Simulation summary

Ag₃CuIn₂ (Pm, no. 6) / HISS / volume of the conventional unit cell (Z = 1): 108.8 Å³ / volume per atom: 18.13 Å³
Ta3Nb3Co4Cu2 (I4/mmm) / DFT-r2SCAN / volume of the conventional unit cell: 340.2 Å³ / number of formula units Z: 2
Ba₁₅SnO₄F₂₄ (Cm, no. 8) / PBE0 / volume of the conventional unit cell (88 atoms): 1900 Å³
HfW₂Mo₃C₆ (P3m1, no. 156) / DFT-PBEsol / volume of the conventional unit cell: 127.1 Å³ / number of atoms in the cell: 12
Ti2VWSi8 (C222) / DFT-r2SCAN / volume of the conventional unit cell: 322.2 Å³ / number of atoms in the cell: 24
CuNiV₂O₇ (Cc, no. 9) / DFT-HSE06 / volume of the conventional unit cell (44 atoms): 588.0 Å³
CoCuSn8 (C222) / DFT-PBEsol / volume of the conventional unit cell (20 atoms): 447.6 Å³
KNi₄As₂ (R3̄m, no. 166) / DFT-r2SCAN / volume of the conventional unit cell (hexagonal axes): 345.4 Å³ / number of atoms in the cell: 21 / volume per atom: 16.45 Å³
BeCd₃Te₄ (Cm, no. 8) / DFT-r2SCAN / volume of the conventional unit cell (Z = 2): 507.6 Å³
BC8 Si / MACE-MPA-0 (machine-learned potential) / volume of the conventional unit cell (16 atoms): 294.4 Å³
HfPd₃ (Pm3̄m, no. 221) / MACE-MPA-0 (machine-learned potential) / volume of the conventional unit cell: 64.41 Å³ / number of atoms in the cell: 4 / volume per atom: 16.10 Å³
SrYAl₄ (F4̄3m, no. 216) / DFT-HSE06 / volume of the conventional unit cell (Z = 4): 522.7 Å³ / volume per atom: 21.78 Å³
TaTe₂Br₆ (C2/m, no. 12) / DFT-r2SCAN / volume of the conventional unit cell (36 atoms): 1437 Å³ / volume per atom: 39.92 Å³
Y6Fe2Ge (Immm) / DFT-r2SCAN / volume of the conventional unit cell (Z = 4): 913.0 Å³
In₉SnBi₂ (P4/mmm, no. 123) / DFT-r2SCAN / volume of the conventional unit cell (12 atoms): 333.6 Å³
CsVF₆ (P6₃mc, no. 186) / r²SCAN+rVV10 / volume of the conventional unit cell (16 atoms): 311.7 Å³ / volume per atom: 19.48 Å³
Te₄As₃PCl₄ (P3m1, no. 156) / r²SCAN+D3(BJ) / volume of the conventional unit cell (Z = 1): 316.0 Å³
Sc₂ZrIn (P4/mmm, no. 123) / LAK / volume of the conventional unit cell: 97.42 Å³ / number of atoms in the cell: 4
InAl₃P₂As₂ (Cm, no. 8) / DFT-HSE06 / volume of the conventional unit cell: 366.4 Å³ / number of formula units Z: 2 / volume per atom: 22.90 Å³
HfNb₃PdIn (P1, no. 1) / DFT-PBEsol / volume of the conventional unit cell: 214.5 Å³ / number of atoms in the cell: 12
NbTa₈ (I4/mmm, no. 139) / OFR2 / volume of the conventional unit cell: 320.2 Å³ / number of atoms in the cell: 18 / volume per atom: 17.79 Å³
YAuGe (P6₃mc, no. 186) / DFT-r2SCAN / volume of the conventional unit cell (6 atoms): 125.6 Å³ / volume per atom: 20.93 Å³
Co₂Pd₂GeSi (P4mm, no. 99) / DFT (LDA) (remark: doubtful) / volume of the conventional unit cell: 78.49 Å³ / number of formula units Z: 1 / volume per atom: 13.08 Å³
rock salt CeP / r²SCAN+rVV10 / volume of the conventional unit cell (8 atoms): 204.9 Å³
Ba₃CaTb₈Pd₄O₂₀ (Pnc2, no. 30) / DFT-r2SCAN / volume of the conventional unit cell: 999.4 Å³ / number of formula units Z: 2
Fe₇MoO₁₂ (P1, no. 1) / r²SCAN+U / volume of the conventional unit cell: 442.8 Å³ / number of formula units Z: 2
cinnabar (HgS) (P3₂21, no. 154) / r²SCAN+D3(BJ) / volume of the conventional unit cell: 144.7 Å³ / number of formula units Z: 3 / volume per atom: 24.11 Å³
Ge₂STe (P2₁/m, no. 11) / PET-OMAD-S (machine-learned potential) / volume of the conventional unit cell: 182.3 Å³ / number of formula units Z: 2
MnHgSeTe (P3m1, no. 156) / SevenNet-0 (machine-learned potential) (remark: not the ground state) / volume of the conventional unit cell (Z = 1): 126.1 Å³ / volume per atom: 31.53 Å³
RbPO₃ (P2₁/c, no. 14) / DFT-r2SCAN / volume of the conventional unit cell (20 atoms): 331.8 Å³ / volume per atom: 16.59 Å³
TiRuSi2 (P4/mmm) / DFT-PBE / volume of the conventional unit cell (Z = 1): 54.84 Å³
VMo5Al2 (P-4m2) / DFT-r2SCAN / volume of the conventional unit cell: 119.0 Å³ / number of atoms in the cell: 8